1. Zr(0001) [P63/mmc]/HoRh(111) [Pm-3m], lattice match 2: r2SCAN+rVV10 work of separation 3.67 J/m², shortest distance across 2.52 Å, contact potential 0.414 eV
2. ZnCd3Se4 (P-43m), Cd 3d photoelectron line, reference: cadmium, in space group 194: r²SCAN binding energy from the valence band top 404.25 eV, binding energy shift -0.95 eV, initial state part of the shift -1.94 eV, screening part of the shift 1.00 eV
3. IrLa2S5 (Pbam): r²SCAN site moments (Ir) 0.28 μB
4. In4Pd2Rh (I4/mmm): r²SCAN field gradient Vzz (In) 14.1 ×10²¹ V/m², field gradient's asymmetry (In) 0.44, quadrupole coupling size (In) 263 MHz, highest NQR line (In) 43.1 MHz
5. ZnSeTe (31.25% Te)/ZnSTe (56.25% Te) heterostructure, strained to Zn0.5625Mg0.4375Se (001): HSE06 with spin–orbit coupling electron barrier from the first layer into the second 0.229 eV, hole barrier from the first layer into the second -0.069 eV, theoretical first layer's gap 1.867 eV, theoretical second layer's gap 2.026 eV
6. Li2HgGeS2Se2 (C2): GGA-PBEsol (remark: doubtful) mean electronic relative permittivity 6.828, long-wavelength refractive index (mean over directions) 2.613
7. TlV(SO4)2 (P-3): HSE sizes of the largest moments within atomic spheres (V) 1.58 μB
8. PbSr2Se3 (Immm): HSE theoretical band gap 2.56 eV